Simulation summary

Q: What does DFT (r2SCAN) give for Ce4TiO4Te4 (#12)?
A: The magnetic moment per formula unit is 4.00 μB.

Task: estimate the r2SCAN+rVV10 result for CsHf2P3 (#164).
Answer: magnetic moment 0.00 μB/formula unit

Task: estimate the r2SCAN+rVV10 result for Cs3Pu2Br9 (#164).
Answer: magnetic moment 0.00 μB/formula unit

Task: estimate the DFT (r2SCAN) result for Pt2Au2ZrO5 (#6).
Answer: net magnetic moment per formula unit 0.00 μB

Q: What does DFT (r2SCAN) give for Ba3CuZnSb3 (#146)?
A: The net magnetic moment is 0.00 μB/formula unit.

Q: What does hybrid DFT (HSE06) give for Na2CuN (#57)?
A: The net moment is 0.00 μB/formula unit.

Q: What does DFT (PBEsol) give for Fe3Pt5CoNi (#6) (remark: another spin order may be lower)?
A: The net moment is 13.19 μB per formula unit.

Q: What does r2SCANh give for antiperovskite Ca3SnO (Pm-3m)?
A: The total magnetic moment is 0.00 μB/formula unit.

Task: estimate the r2SCAN+rVV10 result for Ba3Sc2O5Cl2 (#139).
Answer: net moment per formula unit 0.00 μB

Q: What does DFT (r2SCAN) give for CsLuAu2Sb2 (#194)?
A: The net magnetic moment per formula unit is 0.00 μB.

Task: estimate the DFT (r2SCAN) result for RbAg(NO3)F (#34).
Answer: net moment per formula unit 0.00 μB

Task: estimate the r2SCAN+U result for Rb4CaPu3O8 (#166).
Answer: net moment per formula unit 14.00 μB

Q: What does DFT (r2SCAN) give for LuCu2InO4 (Pnnm)?
A: The net moment is 0.00 μB per formula unit.

Q: What does DFT (r2SCAN) give for ScNi4Si3 (#63)?
A: The magnetic moment is 0.00 μB/formula unit.

Q: What does r2SCAN+rVV10 give for RbGdTe4 (#125)?
A: The magnetic moment per formula unit is 0.00 μB.

Task: estimate the r2SCAN+rVV10 result for Pd2SeS (Ama2).
Answer: magnetic moment 0.00 μB per formula unit

Task: estimate the r2SCAN+U result for MnScAlO4 (#160).
Answer: total magnetic moment per formula unit 0.00 μB

Q: What does DFT (r2SCAN) give for Sr2OsO5(OH) (#1)?
A: The total spin moment per formula unit is 0.00 μB.

Q: What does rSCAN give for MnAuAg (#107)?
A: The magnetic moment is 4.14 μB/formula unit.

Q: What does DFT (r2SCAN) give for SrPbTi2O6 (R3m)?
A: The total spin moment is 0.00 μB/formula unit.

Task: estimate the r2SCAN+rVV10 result for TiAu2 (I4/mmm) (remark: in its own antiferromagnetic order).
Answer: total magnetic moment per formula unit 0.00 μB

Task: estimate the DFT (PBE) result for lacunar spinel AlMo4S8 (#216).
Answer: total magnetic moment 1.00 μB per formula unit

Task: estimate the DFT (r2SCAN) result for CaCoSn3 (#221).
Answer: total spin moment per formula unit 0.79 μB

Task: estimate the DFT (PBEsol) result for ZrNi4In (F-43m).
Answer: net moment per formula unit 0.00 μB